Calculated properties

Calculations on InCr$_{5}$S$_{8}$ in C2/m, #12 with DFT (r2SCAN) yield a magnetic moment per formula unit of 0.00 μB.
Calculations on NaFeI$_{4}$ in I$\bar{4}$, #82 with r2SCAN50 yield a magnetic moment of 0.00 μB/formula unit.
Calculations on Ir2CrO6 in P42/mnm with DFT (r2SCAN) (remark: other calculations of this phase find no net moment) yield a net moment of 1.73 μB/formula unit.
With DFT (r2SCAN), we obtain for KSmAu$_{4}$ in F$\bar{4}$3m, #216 (remark: 4f moments left out) a total magnetic moment of 0.00 μB/formula unit.
With DFT (r2SCAN), we obtain for Ru$_{2}$NbGe in I4/mmm, #139 a magnetic moment per formula unit of 0.00 μB.
Calculations on Ba$_{3}$NTe in P6$_{3}$/mmc, #194 with DFT (PBE) yield a net magnetic moment of 0.37 μB per formula unit.
Calculations on Mg$_{3}$NbN$_{3}$F in R3m, #160 with DFT (r2SCAN) (remark: the magnetic order is undecided) yield a total magnetic moment of 0.00 μB per formula unit.
Calculations on Rb2Po2O5 in I-4m2 with r2SCAN+rVV10 yield a total magnetic moment of 0.00 μB/formula unit.
Calculations on Mg$_{3}$Zr$_{2}$ in I4/mmm, #139 with DFT (r2SCAN) yield a net magnetic moment of 0.00 μB per formula unit.
With PBE0, we obtain for tetragonal pentavanadium trisilicide a total spin moment of 0.00 μB per formula unit.
With r2SCAN+rVV10, we obtain for Mn$_{2}$TiS$_{6}$ in P$\bar{3}$m1, #164 a net moment of 6.00 μB/formula unit.
With DFT (r2SCAN), we obtain for MgRh$_{2}$Sb in Fm$\bar{3}$m, #225 a magnetic moment of 0.83 μB/formula unit.
With DFT (r2SCAN), we obtain for Co$_{5}$Al$_{6}$ in Immm, #71 a magnetic moment of 0.00 μB/formula unit.
Calculations on Ta$_{5}$SeS in I4mm, #107 with vdW-DF-cx yield a net magnetic moment of 0.00 μB per formula unit.
Calculations on TiW$_{3}$N$_{4}$ in Pm$\bar{3}$m, #221 with DFT (r2SCAN) yield a M$_{tot}$ per f.u. of 0.00 μB.
Calculations on vanadium tetrabromide in P$\bar{4}$3m, #215 with r2SCAN+U+rVV10 yield a magnetic moment of 0.00 μB/formula unit.
With DFT (r2SCAN), we obtain for Fe$_{3}$Pt in Fm$\bar{3}$m, #225 a magnetic moment of 9.39 μB/formula unit.
Calculations on CaFeSi in P4/nmm, #129 with DFT (r2SCAN) yield a total spin moment per formula unit of 0.00 μB.
With DFT (r2SCAN), we obtain for Zr$_{3}$Ta$_{2}$Ir$_{3}$N in P6$_{3}$/mcm, #193 a total magnetic moment of 0.00 μB per formula unit.
With r2SCAN+rVV10, we obtain for Li4Sr3La5O12 in Pm a magnetic moment of 0.00 μB/formula unit.
Calculations on Co$_{2}$Ir$_{2}$Ni in Cm, #8 with TM (remark: another spin order may be lower) yield a total spin moment of 3.89 μB/formula unit.
Calculations on delta-YH2 in Fm-3m with DFT (r2SCAN) yield a net magnetisation of 0.00 μB per formula unit.
Calculations on Sr$_{2}$La$_{2}$Cr$_{4}$O$_{11}$ in Cmmm, #65 with PBE+U yield a total magnetic moment of 0.00 μB per formula unit.
With DFT (r2SCAN), we obtain for RhCoNi2Ag2 in Cm (remark: doubtful: it relaxed to a cell whose proportions differ from the given one's by over 8%; another spin order may be lower) a magnetic moment of 4.28 μB per formula unit.
Calculations on Rb$_{11}$Ag$_{3}$O$_{5}$ in R3m, #160 with r2SCAN+rVV10 yield a M$_{tot}$ per f.u. of 0.00 μB.
With hybrid DFT (HSE06), we obtain for Cu3Au-type Mn$_{3}$Ge (remark: other calculations of this phase find no net moment) a magnetic moment per formula unit of 12.83 μB.
With DFT (r2SCAN), we obtain for Hf3Nb2Sb3 in P4/nmm a net moment of 0.00 μB/formula unit.
With DFT (PBEsol), we obtain for Sc$_{2}$CrN$_{2}$O$_{2}$ in P$\bar{6}$m2, #187 (remark: another spin order may be lower) a total spin moment of 1.31 μB per formula unit.
Calculations on MnNiCuSb in F$\bar{4}$3m, #216 with DFT (r2SCAN) yield a M$_{tot}$ per f.u. of 4.39 μB.
Calculations on NaFe4Ge2 in P42/mnm with DFT (r2SCAN) (remark: the magnetic order is undecided) yield a total magnetic moment of 0.00 μB/formula unit.
Calculations on In$_{3}$TiSn$_{2}$O$_{6}$ in C2/m, #12 with DFT (r2SCAN) (remark: another spin order may be lower) yield a magnetic moment of 1.12 μB/formula unit.
With DFT (r2SCAN), we obtain for MnRh2 in Pnma a net magnetic moment of 0.00 μB per formula unit.